Within r²SCAN, Nb5Se8 (space group C2/m) is found to have a volume per atom of 21.6 Å³/atom.
Within HSE, ordered Hg0.25Mg0.75Se (space group P-43m) is found to have a volume per atom of 27.1 Å³/atom.
Cs2NaInH6 (space group Fm-3m) (at 1.5 GPa) was studied in GGA-PBEsol, where its volume per atom equals 15.8 Å³/atom.
HfZr2C3 (space group P3m1) (+1.6% biaxial strain in the (0001) plane) was studied in GGA-PBEsol, where its volume per atom equals 16.1 Å³/atom.
Within optB88-vdW, VMo (space group Pm-3m) is found to have a volume per atom of 14.5 Å³/atom.
Within r²SCAN, MgNiRh2 (space group I-4m2) is found to have a volume per atom of 13.4 Å³/atom.
YInCO (space group R-3m) was studied in optB86b-vdW, where its volume per atom equals 15.7 Å³/atom.
V2CoGa (space group Immm) was studied in vdW-DF2, where its volume per atom equals 13.4 Å³/atom.
Within r²SCAN, Al5P2AsSb2 (space group I-4m2) is found to have a volume per atom of 24.3 Å³/atom.
LaSbS3 (space group Pnma) was studied in r²SCAN, where its volume per atom equals 23.8 Å³/atom.
CdHg2ZnS4 (space group C2) was studied in SevenNet-0 (machine-learned potential), where its volume per atom equals 25.1 Å³/atom.
Ca3MgPd3 (space group Cmcm) was studied in r²SCAN, where its volume per atom equals 23.0 Å³/atom.
Y2ZnNiSe5 (space group P1) was studied in r2SCAN+rVV10, where its volume per atom equals 25.1 Å³/atom.
Within r²SCAN, Y4Bi3O6F9 (space group Pc) is found to have a volume per atom of 13.9 Å³/atom.
CdZn3Se3Te (space group Pmm2) (+2.4% [010] uniaxial strain) was studied in Stillinger-Weber (force field), where its volume per atom equals 25.6 Å³/atom.
A random alloy of Ti3.667V1.333Se4 (space group I4/m) was studied in r²SCAN, where its volume per atom equals 18.1 Å³/atom.
SrAg4In (space group F-43m) was studied in r²SCAN, where its volume per atom equals 21.4 Å³/atom.
Zr3N (space group P6_322) was studied in LDA, where its volume per atom equals 17.4 Å³/atom.
Within SG4, CaYS2 (space group C2/m) is found to have a volume per atom of 21.0 Å³/atom.
MnFeRh4Al2 (space group P4/mmm) was studied in r²SCAN, where its volume per atom equals 13.4 Å³/atom.
Pb2Si3C3 (space group Pm) was studied in r²SCAN, where its volume per atom equals 16.4 Å³/atom.
Cs2BaInBr5 (space group Cmc21) was studied in r2SCAN+rVV10, where its volume per atom equals 40.8 Å³/atom.
Within HSE, TaNbCo4B4 (space group Cmmm) is found to have a volume per atom of 9.4 Å³/atom.
Within r2SCAN+rVV10, TiCoNi2Sb4 (space group P3m1) is found to have a volume per atom of 18.8 Å³/atom.